formula  symmetry  functional  result
ordered Ga0.5Al0.5P  No. 156  GFN1-xTB (tight binding)  unit-cell volume (4 atoms) 87.70 Å³
α-copper(I) gallium oxide  -  r²SCAN+D4  unit-cell volume (hexagonal axes, 12 atoms) 129.4 Å³
Ga2BP3  No. 156  r²SCAN  unit-cell volume 104.1 Å³; number of formula units Z 1
lanthanum copper nickel oxide La2CuNiO5  No. 12  r²SCAN+U  unit-cell volume (36 atoms) 468.0 Å³
TaWC2  P63/mmc  r²SCAN+rVV10  unit-cell volume (8 atoms) 87.44 Å³; volume per atom 10.93 Å³
molybdenum chromium carbide MoCr10C3  No. 225  r²SCAN  unit-cell volume 1252 Å³; number of formula units Z 8
wurtzite mercury(II) telluride  -  r²SCAN  unit-cell volume (Z = 2) 142.2 Å³; volume per atom 35.55 Å³
ordered Cd0.75Hg0.25Pt  No. 139  r²SCAN+SOC  unit-cell volume 273.5 Å³; number of atoms in the cell 16